{"formula": "cubic intermetallic RuSn", "sg": "P213, #198", "xc": "DFT-r2SCAN", "unit cell volume [Å³]": 137.1, "number of formula units Z": 4}
{"formula": "trigonal barium lanthanum aluminum germanide (BaLaAl2Ge2)", "sg": "P-3m1, #164", "xc": "DFT-PBEsol", "unit cell volume [Å³]": 150.0, "number of formula units Z": 1}
{"formula": "zinc-blende tin monocarbide", "xc": "LAK", "cell volume V [Å³]": 132.7, "number of formula units Z": 4, "volume per atom [Å³]": 16.58}
{"formula": "monoclinic calcium chromium molybdenum oxide (CaCrMoO6)", "sg": "Cm, #8", "xc": "MACE-MPA-0 (machine-learned potential)", "unit cell volume (18 atoms) [Å³]": 289.8}
{"formula": "triclinic Ag2AlAsS4", "sg": "P1, #1", "xc": "DFT-PBEsol", "unit cell volume [Å³]": 167.2, "number of formula units Z": 1}
{"formula": "tetragonal In2STe2", "sg": "I41md, #109", "xc": "MS-PBEl", "volume of the conventional unit cell (20 atoms) [Å³]": 843.9}
{"formula": "tetragonal protactinium neptunium oxide (PaNpO4)", "sg": "P4/mmm, #123", "xc": "DFT-r2SCAN", "unit cell volume [Å³]": 81.42, "number of atoms in the cell": 6, "volume per atom [Å³]": 13.57}
{"formula": "CsNi5SnSe2", "sg": "P4/mmm", "xc": "DFT-PBE", "volume of the unit cell [Å³]": 164.2, "number of formula units Z": 1}
{"formula": "zinc-blende Si0.5Sn0.5", "xc": "rev-vdW-DF2", "cell volume [Å³]": 225.1, "number of atoms in the cell": 8}
{"formula": "BaSrCd2F8", "sg": "Cm", "xc": "SevenNet-l3i5 (machine-learned potential)", "unit-cell volume (24 atoms) [Å³]": 420.2}
{"formula": "monoclinic calcium cadmium zinc oxide (CaCd2ZnO4)", "sg": "Pm, #6", "xc": "DFT (LDA)", "conventional cell volume (Z = 1) [Å³]": 117.7}
{"formula": "cubic intermetallic Cu7Pb", "sg": "Fm-3m, #225", "xc": "DFT-PBEsol", "unit cell volume [Å³]": 417.6, "number of formula units Z": 4}
{"formula": "monoclinic titanium ruthenium boride (TiRu3B2)", "sg": "Cm, #8", "xc": "DFT-r2SCAN", "unit cell volume [Å³]": 957.6, "number of atoms in the cell": 84, "volume per atom [Å³]": 11.40}
{"formula": "trigonal TiSiC2", "sg": "P3m1, #156", "xc": "DFT-PBEsol", "volume of the unit cell [Å³]": 92.68, "number of atoms in the cell": 8}
{"formula": "cubic intermetallic TaPtGa", "sg": "F-43m, #216", "xc": "PET-OMAD-S (machine-learned potential)", "cell volume V [Å³]": 215.6, "number of atoms in the cell": 12, "volume per atom [Å³]": 17.97}
{"formula": "monoclinic Pt4Si3Ge", "sg": "Pm, #6", "xc": "DFT-PBE", "cell volume [Å³]": 126.1, "number of formula units Z": 1}